DFT results

## RbCaAuS2 (rubidium calcium gold sulfide) [Cmme, orthorhombic]
DFT-HSE06 results
cell volume: 613.7 Å³
number of atoms in the cell: 20

## BiTa2O6F [Imma]
DFT-r2SCAN results
unit cell volume (Z = 4): 572.4 Å³

## ZnNb3Se6 (zinc niobium selenide) [P6322, hexagonal]
DFT-r2SCAN results
unit cell volume (20 atoms): 414.4 Å³

## In5As4Sb [I-4m2]
WC results
unit cell volume: 595.8 Å³
number of formula units Z: 2

## Li5PS4Cl2 [Amm2, orthorhombic]
PET-OMAD-S (machine-learned potential) results
volume of the conventional unit cell: 433.2 Å³
number of atoms in the cell: 24

## Gd4SiI5 [C2/m]
DFT-r2SCAN results
cell volume V (20 atoms): 698.6 Å³

## CuFeCl4 [P-42c]
r2SCAN+rVV10 results
unit cell volume: 279.8 Å³
number of atoms in the cell: 12
volume per atom: 23.32 Å³

## D022 TiAl3 [I4/mmm]
DFT (LDA) results
unit cell volume: 121.7 Å³
number of formula units Z: 2
volume per atom: 15.21 Å³

## PuHgInSb (plutonium mercury indium antimonide) [Pmmm, orthorhombic]
r2SCAN+rVV10 results
volume of the conventional unit cell (Z = 1): 99.28 Å³

## InZn2PN4 [I-4, tetragonal]
DFT-r2SCAN results
cell volume: 184.8 Å³
number of formula units Z: 2
volume per atom: 11.55 Å³

## CsAu3Se2 (cesium gold selenide) [P-3m1, trigonal]
PET-OMAD-S (machine-learned potential) results
remark: doubtful: it relaxed to a cell whose proportions differ from the given one's by over 8%
unit cell volume (Z = 1): 179.3 Å³

## intermetallic Mg2Er [I41/amd, tetragonal]
MS-PBEl results
cell volume V (Z = 4): 322.4 Å³

## rutile-type IrO2
DFT-PBEsol results
conventional cell volume (Z = 2): 63.06 Å³
volume per atom: 10.51 Å³

## ScCa4AsS4 [P4/nmm, tetragonal]
DFT-r2SCAN results
cell volume (Z = 2): 450.6 Å³

## intermetallic Pt3Ni5 [I-4m2, tetragonal]
DFT-PBEsol results
volume of the unit cell: 196.6 Å³
number of atoms in the cell: 16

## Mg5ZnO6 (magnesium zinc oxide) [P-4m2, tetragonal]
DFT-r2SCAN results
volume of the conventional unit cell (12 atoms): 172.8 Å³

## O3-NaCoO2 [R-3m]
DFT-PBE results
volume of the unit cell (hexagonal axes, Z = 3): 117.2 Å³

## GaIn2PAs2 [P3m1, trigonal]
DFT-PBEsol results
conventional cell volume (6 atoms): 152.5 Å³

## MoCo3Ni4 [I4/mmm]
DFT-PBEsol results
unit cell volume (16 atoms): 174.0 Å³

## CuNiTi2O6 (copper nickel titanium oxide) [R3, rhombohedral]
PET-OMat-S (machine-learned potential) results
unit cell volume (hexagonal axes): 312.6 Å³
number of formula units Z: 3

## CdNa2GeS4 [I-4, tetragonal]
SCAN+rVV10 results
unit cell volume (16 atoms): 387.2 Å³
volume per atom: 24.20 Å³

## ScNi2SbO6 [R3, rhombohedral]
DFT-r2SCAN results
cell volume (hexagonal axes): 324.0 Å³
number of atoms in the cell: 30

## Sr2AlOsO6 (strontium aluminum osmium oxide) [Fm-3m, cubic]
DFT-r2SCAN results
cell volume (Z = 4): 460.0 Å³

## Ca3CdZnAs2Se2 [R3m]
r2SCAN+rVV10 results
conventional cell volume (hexagonal axes, Z = 3): 645.3 Å³